Simulation summary

orthorhombic AgYCaSe2S in No. 63
functional: r2SCAN meta-GGA
band gap pressure coefficient: -28.7 meV/GPa
calculated V(dE_g/dV): 1.58 eV
calculated logarithmic volume derivative of the minimum direct bandgap: 1.08 eV
bulk modulus under hydrostatic loading: 54.9 GPa